Simulation summary

DFT (PBEsol) gives CaAgF4 in I4_1/a a unit cell volume of 328.1 Å³, a number of formula units Z of 4 and a volume per atom of 13.67 Å³.
HSE06 hybrid DFT gives CsRbThBaS4 in P2/m a unit-cell volume of 264.7 Å³, a number of atoms in the cell of 8 and a volume per atom of 33.08 Å³.
r2SCAN meta-GGA predicts that V4AlGa in Cmmm has a unit cell volume of 166.5 Å³, a number of atoms in the cell of 12 and a volume per atom of 13.88 Å³.
r2SCAN+D3(BJ) predicts that aluminum monoxycarbide in I-42d has a unit cell volume of 177.9 Å³ and a number of formula units Z of 4.
r2SCAN meta-GGA predicts that rhombohedral LaNiO3 has a volume of the unit cell (hexagonal axes, 30 atoms) of 333.5 Å³.
r2SCAN meta-GGA predicts that BaTaNO2 in P4mm has a unit cell volume of 71.30 Å³, a number of formula units Z of 1 and a volume per atom of 14.26 Å³.
HSE12s predicts that Sc5GeSe3S2 in Cm has a cell volume of 463.6 Å³, a number of formula units Z of 2 and a volume per atom of 21.07 Å³.
vdW-DF3-opt2 predicts that MgHgSn2As4 in I-4 has a cell volume V of 456.9 Å³ and a number of formula units Z of 2.